Simulation summary

Mg3NiIr2In3 (P-62m) by r2SCAN => elastic stiffness constant C11 185 GPa, elastic stiffness constant C12 99.5 GPa, elastic stiffness constant C13 75.8 GPa, elastic stiffness constant C33 136 GPa, elastic stiffness constant C44 47.8 GPa
Cd4SSeTe2 (Pmm2) by PBEsol => volume 24 Å³/atom
calcium selenate (I-4) by TASK => theoretical E_g^dir 6.670 eV
Mg6PdAg2 (P-3m1) by r2SCAN => Im ε_inter at ħω = 3 eV 5.7, Im ε_inter at ħω = 5 eV 1.8
Ba3MgUS6 (R-3c) by r2SCAN+rVV10 => N_V (300 K) 4.4e+19 cm⁻³, energy offset ΔE to the next same-spin valence band 0.21 eV, energy separation between the spin-up and spin-down valence-band maxima 1.35 eV
InRh3O6 (Cmmm) by r2SCAN => 2p orbital population per O atom (occupied states) 4.8, normalized first moment of the occupied O 2p projected density of states about E_F -4.35 eV
CePt2Sn (P63/mmc), Sn-119 Mossbauer data by r2SCAN => isomer shift (IS) at the Sn site relative to CaSnO3 or SnO2 1.59 mm/s, quadrupole splitting ΔE_Q of Sn -1.00 mm/s, tin electric field gradient (V_zz) 12.1 ×10²¹ V/m², (V_xx − V_yy)/V_zz at the Sn site 0.00
freboldite (cobalt monoselenide) by r2SCAN => 3d orbital population per Co atom (occupied states) 7.7, normalized first moment of the occupied Co 3d projected density of states about E_F -2.01 eV, 4p orbital population per Se atom (occupied states) 4.6, normalized first moment of the occupied Se 4p projected density of states about E_F -4.36 eV